Computed values

CuHgO4Pd (space group Imma, #74) by r²SCAN => electron density of states mass 0.45 m_e, effective density of conduction states at 300 K 7.5e+18 per cm³, distance to the next conduction band of its spin 0.34 eV, hole mass 4.5 m_e, hole density of states mass 5.6 m_e, effective density of valence states at 300 K 3.3e+20 per cm³
rock-salt LaSe (space group Fm-3m, #225) by r2SCAN+rVV10 => states at the Fermi level 0.62 per eV per atom
CoGe2Sm (space group Cmcm, #63) by r²SCAN => volume 18.0 Å³/atom
CuF2 (space group C2/m, #12) by r²SCAN => distance to the next valence band of its spin 0.24 eV
FeKO4P (space group P21/c, #14) by r2SCAN+U => electron mass (at 5° from c) 11 m_e, electron mass (along b) 12 m_e, electron mass (at 5° from the normal to the bc plane) 12 m_e
V2WCr (space group Immm) by PBEsol => shear modulus 70 GPa, Young's modulus 192 GPa
BrCl2MnNa (space group Cmcm, #63) by r2SCAN+U => Curie Weiss temperature -24 K
Zn4BeS5 (space group I-4m2), S vacancy, site 2c at 0 0.5 0.25, in the growth that favours it most by r2SCAN with HSE06 band edges => formation energy with Fermi level in mid gap 1.93 eV
NaNiIO6 (space group P312) by r²SCAN => nearest neighbours (Ni–O) 1.87 Å, nearest neighbours (I–O) 1.89 Å, nearest neighbours (Na–O) 2.40 Å
NdNi9Si2 (space group I41/amd) by r²SCAN => width of hyperbolic range 0.00 eV, mean interband ε2 from 800 to 2500 nm 59
GaTa3N6 (space group C2) by r²SCAN => formation energy -0.98 eV/atom
ZrPtIn5 (space group P4/mmm), neutral C interstitial, 28-atom cell by LDA => density of states within about 0.4 eV of the Fermi level 0.419 states/eV per atom